First-principles data

At the r2SCAN+U level, 4H-BaCrO3 in P63/mmc shows a real relative permittivity (n² − k²) at 633 nm of 3.7 and an imaginary permittivity ε″ at 633 nm of 1.6.

At the r²SCAN level, PuCa3N4 in C2/m shows an energy above the hull (EAH) of 0.0 meV per atom, a cohesive energy Ec of 4.85 eV atom⁻¹, a density of 5.98 g/cc and a formation energy per atom including spin-orbit coupling of -1.315 eV atom⁻¹.